MgRhGe4 (I4/mcm); DFT-r2SCAN; N_4d(EF) of Rh in states/(eV·Rh atom): 0.44; N_4s(EF) of Ge in states/(eV·Ge atom): 0.081; N_4p(EF) of Ge in states/(eV·Ge atom): 0.24
Pa2NiC2 (I4/mmm); DFT-r2SCAN; DOS at EF with SOC: 0.50 per eV per atom
CsHgBi (Cmcm); DFT-r2SCAN; net magnetic moment μ: 0.0 μB per atom
CaLaIn (P6_3/mmc); DFT-r2SCAN; N(EF): 0.15 per eV per atom
WB(001) covered by Sr(0001); r²SCAN+rVV10; ideal work of separation: 2.03 J/m2; shortest interatomic distance across the interface: 2.76 Å; Φ(Sr) − Φ(WB): -1.92 eV
Cd2PbS3 (I4/mmm); r²SCAN-L (remark: doubtful: it includes the strain energy of another functional's geometry); formation enthalpy: -0.7 eV atom⁻¹
SiSSe (P2_1/c), nanosheet, 3 layers thick; rVV10; cleaving energy: 0.3 J/m2
LaAcNpN4 (I4mm); DFT-r2SCAN; mean atomic volume: 17 Å³/atom
KPrS2 (R-3m); r²SCAN+rVV10; ΔE(VB1–VB2): 0.00 eV
Sc2(SeO3)3 (P63/m), Zr on Sc's site; r²SCAN with HSE06 band edges; ZPL (h⁺ capture at q = -1): 3.82 eV; Franck–Condon relaxation energy on hole trapping by the -1 charge state: 0.87 eV; mean phonon energy of the q → q + 1 hole-capture transition with q = -1: 81 meV; ΔEb (classical, nonradiative hole capture, q = -1): 2.50 eV; peak emission energy Eem for hole capture at charge -1 (if radiative): 2.95 eV; emission FWHM at room temperature for hole capture in charge state -1: 0.65 eV
CsLi2(NH2)3 (Cmcm); r²SCAN+rVV10; electron effective mass along c: 0.44 m_0; me*[100]: 0.45 m_0; electron mass parallel to the b-axis: 0.58 m_0
ordered Zr0.5Ti0.5MnCu4Ga2 (I4/mmm); DFT-PBEsol; formation enthalpy: -0.1 eV atom⁻¹
Cs2RbIrO4 (I-4m2); r²SCAN shifted to the HSE06 gap; theoretical optical absorption onset relative to Eg: 0.15 eV; direct optical absorption onset E_onset at 10 μm⁻¹: 2.75 eV; α at 589 nm (direct transitions only): 1.5 per μm; maximum theoretical PV efficiency for a 0.5-micrometer-thick absorber (direct absorption only): 14.6 %
L10 PtHg; phonons alone in r²SCAN, at 300 K; electronic mean free path ℓ at room temperature calculated with r²SCAN: 28.2 nm
ordered Mg0.5Zn0.5Se (Pmn2_1), Zn_Se defect, under growth conditions most conducive to the defect, on the 2a site at (0, 0.43, 0.13); r²SCAN+rVV10 with HSE06 band edges; formation energy with the Fermi level at midgap: 2.76 eV
C18H42N4O4 (P-1); r²SCAN+rVV10; elastic modulus c44: 14.4 GPa; elastic modulus c55: 6.5 GPa; elastic modulus c66: 9.5 GPa; elastic modulus c14: -8.8 GPa; elastic modulus c15: 3.8 GPa; elastic modulus c16: -6.4 GPa
Y5Cu2Te (I4/mcm); DFT-r2SCAN; plasma frequency ωp: 1.53 eV; RMS Fermi velocity: 2.12 ×10⁵ m/s; ρ0 × λ: 49.5 ×10⁻¹⁶ Ω m²; min. plasma freq.: 1.25 eV; Drude plasma energy (maximum over directions): 1.99 eV; resistivity–mean free path product along the best axis: 33.8 ×10⁻¹⁶ Ω m²
Ta4NiGe (P4/mcc); DFT-r2SCAN; interband contribution to ε2 at 3 eV: 19; interband contribution to ε2 at 5 eV: 11
PbZrO3 (Pba2), negative charge carriers (e⁻); HSE06 with spin–orbit coupling; peak τ-scaled power factor σS²/τ at room temperature: 7.8 ×10¹⁰ W/(m K² s); peak τ-scaled power factor σS²/τ at 600 K: 21 ×10¹⁰ W/(m K² s); peak τ-scaled power factor σS²/τ at 900 K: 35 ×10¹⁰ W/(m K² s)
Y2BiWO8 (Cmmm); DFT-r2SCAN; interband contribution to ε2 at 0.5 eV: 0.00; interband contribution to ε2 at 0.75 eV: 0.00; interband contribution to ε2 at 1 eV: 0.03; interband contribution to ε2 at 1.25 eV: 0.12; interband contribution to ε2 at 1.5 eV: 0.35; interband contribution to ε2 at 2 eV: 1.3
Zr2S3 (C2/m); r²SCAN+rVV10; ρ: 4.57 g/cm^3; decomposition energy (negative if stable): -12 meV atom⁻¹; E_coh per atom: 6.13 eV atom⁻¹; total DOS at the Fermi energy: 0.46 per eV per atom; vs experiment: Zr2S3 (phase not stated): density 4.29 g/cm³
NiAgCu6 (P2/m); r²SCAN+rVV10; formation enthalpy: 0.1 eV atom⁻¹
MnSnO4 (I-4m2); r²SCAN+U; ε′(633 nm): 3.1; imaginary part of the dielectric constant at a wavelength of 633 nm: 2.9
HgFe2O4 (Fd-3m); r²SCAN+U, by a search for non-collinear orders; net magnetisation with non-collinear spins allowed: 0.00 μB per formula unit
CsNaPdBi2 (Cmcm); r²SCAN+rVV10; Na quadrupolar coupling magnitude: 2.03 MHz; highest-frequency Na NQR line: 1.02 MHz; bismuth electric field gradient (Vzz): 53.8 ×10²¹ V/m²; electric field gradient asymmetry η at the bismuth nucleus: 0.14; Bi quadrupolar coupling magnitude: 549 MHz; highest-frequency Bi NQR line: 91.4 MHz
Cs2Te2 (Pbam); r²SCAN+rVV10; bulk modulus B: 16 GPa
BaYCuSe3 (Cmcm); r²SCAN with spin–orbit coupling (remark: The undoped crystal's own electrons and holes change the coefficient by 10 μV/K or more up to 10¹⁸ per cm³ at 900 K, and the second set's often at heavier doping and lower temperature too. Those values hang on the gap, and on giving electrons and holes the same relaxation time. r2SCAN usually makes a gap too narrow. HSE06 gives these bands a gap of 1.68 eV); equilibrium electron-hole pair density of the undoped crystal at 600 K: 5.7e+14 cm⁻³; equilibrium electron-hole pair density of the undoped crystal at 900 K: 5.4e+16 cm⁻³
RbZn4P3 (P4/mmm), at 300 K; DFT-r2SCAN; median mean free path of heat-carrying phonons: 16 nm; median group velocity of heat-carrying phonons: 2.1 km s⁻¹; thermal-conductivity-weighted median phonon lifetime: 6.8 ps
TlCaIn2Br5 (Cmc2_1); r²SCAN+rVV10; energy above hull (E_hull): 79 meV atom⁻¹; E_coh per atom: 3.16 eV atom⁻¹; ρ: 4.55 g/cm^3; ΔHf (incl. SOC): -1.218 eV atom⁻¹
TlMnBr3 (Pnma); r²SCAN+U+rVV10; energy above hull (E_hull): 0.0 meV atom⁻¹; ρ: 5.86 g/cm^3; ΔHf (incl. SOC): -1.121 eV atom⁻¹; vs experiment: density 5.77 g/cm³ (NH4CdCl3 type, X-ray density)
Ba2SrCr2O8 (P1); r²SCAN+U; mean atomic volume: 15 Å³/atom
EuCu3Mn4O12 (Im-3); r²SCAN+U; N_5d(EF) of Eu in states/(eV·Eu atom): 0.003; N_4f(EF) of Eu in states/(eV·Eu atom): 3.98; N_3d(EF) of Cu in states/(eV·Cu atom): 0.033; N_3d(EF) of Mn in states/(eV·Mn atom): 0.33; N_2p(EF) of O in states/(eV·O atom): 0.094